Crystal; Symmetry; Case; Theory; Median energy of optical transitions [eV]
SrAu2GeS4; I222; -; DFT-r2SCAN; 5.699
ZrS2O8; C2/m; in the unit cell of PtS2O8; rev-vdW-DF2; 10.12